## Fe3Al2 [Fdd2]
DFT-r2SCAN results
Al magnetic moment: -0.09 μ_B

## tetragonal LaCoAsN [P4/nmm]
DFT-r2SCAN results
Co magnetic moment: 0.65 μ_B